DFT results

At the DFT (r2SCAN) level, intermetallic Sc<sub>5</sub>IrPd<sub>2</sub> (I4/mcm, No. 140) shows a single-crystal elastic constant C11 of 140 GPa, a single-crystal elastic constant C12 of 105 GPa, a single-crystal elastic constant C13 of 77.6 GPa, a single-crystal elastic constant C33 of 118 GPa, a single-crystal elastic constant C44 of 19.3 GPa and a single-crystal elastic constant C66 of 24.0 GPa.
At the DFT (PBEsol) level, Hg<sub>4</sub>Zn<sub>2</sub>S<sub>3</sub>Te<sub>3</sub> (P3m1, No. 156) (at 1.5 gigapascals) shows an atomic volume of 27 Å³ per atom.
According to hybrid DFT (HSE06), the (010) surface of calcium copper oxide (CaCu<sub>2</sub>O<sub>4</sub>) (Pmna, No. 53) (a half layer of O termination above Cu, from the bulk band edges) has a surface ionization energy of 9.7 eV.
According to DFT (r2SCAN), intermetallic Sc<sub>4</sub>HfAg (P4/mmm, No. 123) has a calculated energy gap of 0.0 eV.
At the DFT (r2SCAN) level, intermetallic Ru<sub>2</sub>AlSn (Fm-3m, No. 225) shows a plasma frequency of 5.94 eV, a Fermi-surface rms average of v<sub>F</sub> of 8.24 ×10⁵ m/s and an interconnect figure of merit ρλ of 11.9 ×10⁻¹⁶ Ω m².
At the vdW-DF2 level, LuSi (Cmcm) shows a min. optical phonon freq. at Γ (imag. as negative) of 93.35 cm⁻¹.
At the DFT (r2SCAN) level, TiV2Se4 (Fdd2) shows a Ti 3d orbital occupancy per atom of 2.7, a DOS-weighted average of E − E<sub>VBM</sub> over occupied Ti 3d states of -2.84 eV, a V 3d orbital occupancy per atom of 3.8, a DOS-weighted average of E − E<sub>VBM</sub> over occupied V 3d states of -1.45 eV, a Se 4p orbital occupancy per atom of 4.7 and a DOS-weighted average of E − E<sub>VBM</sub> over occupied Se 4p states of -3.50 eV.
At the r2SCAN with HSE06 band edges level, an In-on-Ca antisite (InCa) in garnet-type Ca<sub>3</sub>In<sub>2</sub>Si<sub>3</sub>O<sub>12</sub> shows a (+/0) thermodynamic transition level above the valence band edge of 4.38 eV, a (+/0) thermodynamic transition level below the conduction band edge of 1.28 eV, a (0/-) thermodynamic transition level above the valence band edge of 4.39 eV and a (0/-) thermodynamic transition level below the conduction band edge of 1.27 eV.
At the DFT (PBEsol) level, Ta4FeCo (I422) shows a min. optical phonon freq. at Γ (imag. as negative) of 92.50 cm⁻¹.
According to DFT (r2SCAN), hafnium tantalum oxide (HfTa<sub>2</sub>O<sub>7</sub>) (Cm, No. 8) has a formation energy from the elements of -3.3 eV/atom.
According to r2SCAN with HSE06 band edges, a native O interstitial (O<sub>i</sub>) in zinc aluminate spinel has a ZPL position for electron capture by a center of charge -1 of 1.47 eV, an average phonon energy ⟨ħω⟩ for electron trapping at a defect of charge -1 of 78 meV and a classical activation energy for non-radiative electron capture by a centre of charge -1 of 0.00 eV.
According to r2SCAN+rVV10, Mo<sub>2</sub>C (101) with a TiN (001) overlayer has an interface spacing of 1.93 angstrom.